Q: What does r2SCAN+rVV10 with HSE06 band edges give for a H interstitial in AsP5 (Cm) (in the growth that favours it most)?
A: The charge-state +1 formation energy (EF at the VB maximum) is 1.20 eV and the charge-state -1 formation energy (EF at the VB maximum) is 2.03 eV.

Task: estimate the r2SCAN with HSE06 band edges result for Li on Sr's site in SrSnV2O8 (C2/c) (in the growth that favours it most) (remark: further charges may be stable).
Answer: charge-state 0 formation energy (EF at the VB maximum) 2.48 eV and charge-state -1 formation energy (EF at the VB maximum) 3.71 eV

Task: estimate the r2SCAN with HSE06 band edges result for an Al atom occupying a Si lattice site in ZnAg2SiS4 (Pmn2_1) (in the growth that favours it most).
Answer: charge-state +1 formation energy (EF at the VB maximum) 1.09 eV, charge-state 0 formation energy (EF at the VB maximum) 0.78 eV and charge-state -1 formation energy (EF at the VB maximum) 1.31 eV

Task: estimate the r2SCAN with HSE06 band edges result for a Fe atom occupying a Sn lattice site in stannite SnBeCu2S4 (in the growth that favours it most) (remark: further charges may be stable).
Answer: charge-state -1 formation energy (EF at the VB maximum) 1.18 eV and charge-state -2 formation energy (EF at the VB maximum) 2.82 eV

Task: estimate the r2SCAN with HSE06 band edges result for a Mg atom occupying an Y lattice site in Y3O4Br (Cmcm) (site 4c at 0 0.38 0.25, in the growth that favours it most).
Answer: charge-state +1 formation energy (EF at the VB maximum) 2.95 eV, charge-state 0 formation energy (EF at the VB maximum) 2.80 eV and charge-state -1 formation energy (EF at the VB maximum) 3.94 eV

Task: estimate the r2SCAN with HSE06 band edges result for a Si interstitial in triclinic CaSi2O5 (in the growth that favours it most).
Answer: charge-state +4 formation energy (EF at the VB maximum) -7.88 eV, charge-state +3 formation energy (EF at the VB maximum) -4.93 eV, charge-state +2 formation energy (EF at the VB maximum) -1.71 eV, charge-state +1 formation energy (EF at the VB maximum) 2.31 eV, charge-state 0 formation energy (EF at the VB maximum) 6.63 eV and charge-state -1 formation energy (EF at the VB maximum) 11.87 eV

Task: estimate the r2SCAN with HSE06 band edges result for C on Ge's site in Ca3Ge4 (P63/m) (site 2d at 2/3 1/3 0.25, in the growth that favours it most).
Answer: charge-state 0 formation energy (EF at the VB maximum) 2.30 eV and charge-state -2 formation energy (EF at the VB maximum) 3.94 eV

Q: What does r2SCAN with HSE06 band edges give for a N atom occupying an O lattice site in WIn6O12 (R-3) (site 18f at 0.02 0.18 0.88, in the growth that favours it most)?
A: The charge-state +3 formation energy (EF at the VB maximum) is -2.08 eV, the charge-state +2 formation energy (EF at the VB maximum) is -0.65 eV, the charge-state 0 formation energy (EF at the VB maximum) is 3.46 eV and the charge-state -1 formation energy (EF at the VB maximum) is 5.19 eV.

Task: estimate the r2SCAN with HSE06 band edges result for Zr on Y's site in Y3AlO6 (Cmc21) (site 4a at 0 0.1 0, in the growth that favours it most) (remark: further charges may be stable).
Answer: charge-state +1 formation energy (EF at the VB maximum) -3.68 eV

Q: What does r2SCAN+rVV10 with HSE06 band edges give for a La atom occupying a Ge lattice site in rhombohedral GeTe (in the growth that favours it most) (remark: further charges may be stable)?
A: The charge-state +1 formation energy (EF at the VB maximum) is 1.31 eV and the charge-state 0 formation energy (EF at the VB maximum) is 2.04 eV.

Q: What does r2SCAN+rVV10 with HSE06 band edges give for a Dy atom occupying an As lattice site in As2Se3 (C2/m) (site 4i at 0.3 0 0.86, in the growth that favours it most)?
A: The charge-state +2 formation energy (EF at the VB maximum) is 0.93 eV, the charge-state 0 formation energy (EF at the VB maximum) is 0.51 eV and the charge-state -2 formation energy (EF at the VB maximum) is 2.89 eV.

Task: estimate the r2SCAN with HSE06 band edges result for a Pm atom occupying a Zn lattice site in Ga2ZnSiAs4 (I-42m) (in the growth that favours it most).
Answer: charge-state +1 formation energy (EF at the VB maximum) 1.93 eV, charge-state 0 formation energy (EF at the VB maximum) 3.55 eV, charge-state -1 formation energy (EF at the VB maximum) 5.38 eV, charge-state -2 formation energy (EF at the VB maximum) 7.07 eV and charge-state -3 formation energy (EF at the VB maximum) 9.12 eV

Q: What does r2SCAN with HSE06 band edges give for a P atom occupying a Si lattice site in γ-Y2Si2O7 (in the growth that favours it most)?
A: The charge-state +1 formation energy (EF at the VB maximum) is -3.13 eV, the charge-state -1 formation energy (EF at the VB maximum) is 7.13 eV, the charge-state -2 formation energy (EF at the VB maximum) is 13.87 eV and the charge-state -3 formation energy (EF at the VB maximum) is 19.77 eV.

Q: What does r2SCAN with HSE06 band edges give for a missing Ge atom in Bi4Ge3O12 (I-43d) (in the growth that favours it most)?
A: The charge-state +3 formation energy (EF at the VB maximum) is 0.73 eV, the charge-state +2 formation energy (EF at the VB maximum) is 2.14 eV, the charge-state +1 formation energy (EF at the VB maximum) is 3.50 eV, the charge-state 0 formation energy (EF at the VB maximum) is 5.02 eV and the charge-state -1 formation energy (EF at the VB maximum) is 6.67 eV.

Task: estimate the r2SCAN with HSE06 band edges result for interstitial Zr in La2Zr2O7 (C2/m) (in the growth that favours it most) (remark: further charges may be stable).
Answer: charge-state +4 formation energy (EF at the VB maximum) -12.73 eV, charge-state +3 formation energy (EF at the VB maximum) -9.56 eV, charge-state +2 formation energy (EF at the VB maximum) -5.72 eV, charge-state +1 formation energy (EF at the VB maximum) -1.44 eV, charge-state 0 formation energy (EF at the VB maximum) 3.33 eV and charge-state -1 formation energy (EF at the VB maximum) 8.59 eV

Q: What does r2SCAN with HSE06 band edges give for a Mn atom occupying a Be lattice site in Be2SrN2 (I4/mcm) (in the growth that favours it most) (remark: further charges may be stable)?
A: The charge-state 0 formation energy (EF at the VB maximum) is 1.82 eV and the charge-state -1 formation energy (EF at the VB maximum) is 4.90 eV.

Task: estimate the r2SCAN+rVV10 with HSE06 band edges result for an O atom occupying a Se lattice site in SiSe2 (P2_1/c) (site 4e at 0.16 0.03 0.2, in the growth that favours it most).
Answer: charge-state 0 formation energy (EF at the VB maximum) 0.71 eV

Q: What does r2SCAN with HSE06 band edges give for Sn on Mg's site in Mg2SnS4 (Pnma) (site 4a at 0 0 0, in the growth that favours it most) (remark: further charges may be stable)?
A: The charge-state +2 formation energy (EF at the VB maximum) is -2.36 eV, the charge-state +1 formation energy (EF at the VB maximum) is -0.83 eV and the charge-state 0 formation energy (EF at the VB maximum) is 0.92 eV.

Task: estimate the r2SCAN+rVV10 with HSE06 band edges result for an Ag atom occupying a Hg lattice site in HgNO4H (P2_1/c) (in equilibrium with the phases into which the crystal would decompose).
Answer: charge-state +1 formation energy (EF at the VB maximum) -0.38 eV, charge-state 0 formation energy (EF at the VB maximum) 0.52 eV and charge-state -1 formation energy (EF at the VB maximum) 2.68 eV

Q: What does r2SCAN with HSE06 band edges give for an O interstitial in orthorhombic TiLa2O5 (in the growth that favours it most) (remark: further charges may be stable)?
A: The charge-state 0 formation energy (EF at the VB maximum) is 1.65 eV, the charge-state -1 formation energy (EF at the VB maximum) is 3.79 eV and the charge-state -2 formation energy (EF at the VB maximum) is 5.54 eV.

Task: estimate the r2SCAN+rVV10 with HSE06 band edges result for Te on Cd's site in HgCdTe2 (P3m1) (in the growth that favours it most) (remark: further charges may be stable).
Answer: charge-state +2 formation energy (EF at the VB maximum) 1.08 eV, charge-state +1 formation energy (EF at the VB maximum) 1.07 eV and charge-state 0 formation energy (EF at the VB maximum) 1.25 eV

Task: estimate the r2SCAN+rVV10 with HSE06 band edges result for interstitial Mo in ZrMo2O8 (C2/m) (in the growth that favours it most) (remark: further charges may be stable).
Answer: charge-state +6 formation energy (EF at the VB maximum) -10.65 eV, charge-state +5 formation energy (EF at the VB maximum) -9.27 eV, charge-state +4 formation energy (EF at the VB maximum) -7.28 eV, charge-state +3 formation energy (EF at the VB maximum) -4.66 eV and charge-state +2 formation energy (EF at the VB maximum) -1.77 eV

Task: estimate the r2SCAN+rVV10 with HSE06 band edges result for Cr on Sn's site in Sn(IO3)4 (P-1) (in equilibrium with the phases into which the crystal would decompose).
Answer: charge-state +3 formation energy (EF at the VB maximum) -0.75 eV, charge-state +2 formation energy (EF at the VB maximum) -1.18 eV, charge-state +1 formation energy (EF at the VB maximum) -0.54 eV, charge-state 0 formation energy (EF at the VB maximum) 0.58 eV, charge-state -1 formation energy (EF at the VB maximum) 2.20 eV and charge-state -3 formation energy (EF at the VB maximum) 10.14 eV

Q: What does r2SCAN with HSE06 band edges give for a Co atom occupying a Zn lattice site in GaInZnO4 (R3m) (in the growth that favours it most)?
A: The charge-state +3 formation energy (EF at the VB maximum) is -2.34 eV, the charge-state +2 formation energy (EF at the VB maximum) is -2.63 eV, the charge-state +1 formation energy (EF at the VB maximum) is -1.83 eV and the charge-state 0 formation energy (EF at the VB maximum) is 0.15 eV.

Q: What does r2SCAN with HSE06 band edges give for a missing Zn atom in ZnBa2O3 (C2/c) (in the growth that favours it most) (remark: further charges may be stable)?
A: The charge-state +1 formation energy (EF at the VB maximum) is 1.80 eV, the charge-state 0 formation energy (EF at the VB maximum) is 2.76 eV, the charge-state -1 formation energy (EF at the VB maximum) is 3.69 eV and the charge-state -2 formation energy (EF at the VB maximum) is 4.86 eV.

Q: What does r2SCAN+rVV10 with HSE06 band edges give for a H interstitial in WS2 (P-6m2) (in the growth that favours it most)?
A: The charge-state +1 formation energy (EF at the VB maximum) is 1.42 eV, the charge-state 0 formation energy (EF at the VB maximum) is 2.49 eV and the charge-state -1 formation energy (EF at the VB maximum) is 3.93 eV.

Task: estimate the r2SCAN+rVV10 with HSE06 band edges result for a F atom occupying a Te lattice site in BiSb3Te6 (Cm) (site 2a at 0.41 0 0.8, in the growth that favours it most) (remark: further charges may be stable).
Answer: charge-state +1 formation energy (EF at the VB maximum) 1.12 eV, charge-state 0 formation energy (EF at the VB maximum) 1.56 eV, charge-state -1 formation energy (EF at the VB maximum) 1.92 eV and charge-state -3 formation energy (EF at the VB maximum) 2.65 eV

Q: What does r2SCAN with HSE06 band edges give for a missing Bi atom in BiY3O3 (C2/m) (in the growth that favours it most)?
A: The charge-state +1 formation energy (EF at the VB maximum) is 0.10 eV.

Task: estimate the r2SCAN+rVV10 with HSE06 band edges result for antisite Sn on the Ba sublattice in SnAu2BaS4 (C222_1) (in the growth that favours it most) (remark: further charges may be stable).
Answer: charge-state 0 formation energy (EF at the VB maximum) 1.00 eV

Q: What does r2SCAN with HSE06 band edges give for Cl on O's site in Zr3TiO8 (I-42m) (site 8i at 0.22 0.22 0.41, in the growth that favours it most) (remark: further charges may be stable)?
A: The charge-state +1 formation energy (EF at the VB maximum) is -1.76 eV and the charge-state 0 formation energy (EF at the VB maximum) is 2.53 eV.

Task: estimate the r2SCAN+rVV10 with HSE06 band edges result for antisite Sn on the Te sublattice in Sn3TeSe8 (R-3m) (in the growth that favours it most) (remark: further charges may be stable; Its formation energy is below zero at every Fermi level, so either the crystal takes up this defect in bulk, or a competing phase that would limit it isn't listed).
Answer: charge-state 0 formation energy (EF at the VB maximum) -0.12 eV

Task: estimate the r2SCAN+rVV10 with HSE06 band edges result for Mg on Al's site in GaAlTe3 (Cc) (in the growth that favours it most).
Answer: charge-state 0 formation energy (EF at the VB maximum) 1.04 eV and charge-state -1 formation energy (EF at the VB maximum) 1.09 eV